Calculated properties

Within HSE06+BSE, NaBrF2 (space group R-3m, No. 166) is found to have a ground-state direct-exciton binding energy of 2.726 eV.
Within HSE06+BSE, H8N2ClF (space group F-43m, No. 216) (pressure: 2.5 GPa) is found to have a ground-state direct-exciton binding energy of 0.960 eV, an optical gap (lowest bright exciton) of 6.565 eV and a refractive index n at 589 nm with electron-hole interaction of 1.690.
Experimentally, unstrained MgCl2 (R-3m) has a refractive index of 1.675 (at 589 nm). α-magnesium chloride (space group R-3m, No. 166) ([1-100]–[11-20] shear strain: +3.6%) was studied in HSE06+BSE, where its ground-state direct-exciton binding energy equals 0.639 eV, its optical gap (lowest bright exciton) equals 6.389 eV and its refractive index n at 589 nm with electron-hole interaction equals 1.828.
strontium peroxide (space group C2/c, No. 15) (pressure: 7.5 GPa) was studied in HSE06+BSE, where its ground-state direct-exciton binding energy equals 1.671 eV and its refractive index n at 589 nm with electron-hole interaction equals 1.892.
delafossite copper aluminum oxide (space group R-3m, No. 166) (ε_[11-20] = +0.8%, uniaxial) was studied in HSE06+BSE (remark: doubtful: the reference from which the result counts may be unsound), where its ground-state direct-exciton binding energy equals 0.585 eV.
Within HSE06+BSE, CsCN (space group R3m) is found to have a ground-state direct-exciton binding energy of 2.489 eV, an optical gap (lowest bright exciton) of 4.668 eV and a refractive index n at 589 nm with electron-hole interaction of 1.674.
Within G0W0+BSE, Sc6TeO12 (space group R-3, No. 148) is found to have a ground-state direct-exciton binding energy of 0.763 eV, a R(589 nm) of 12.79 % and a 589 nm refractive index of 2.113.
Within HSE06+BSE, Tl2NbIO6 (space group R3m, No. 160) is found to have a ground-state direct-exciton binding energy of 0.453 eV, an optical gap (lowest bright exciton) of 3.368 eV and a refractive index n at 589 nm with electron-hole interaction of 2.494.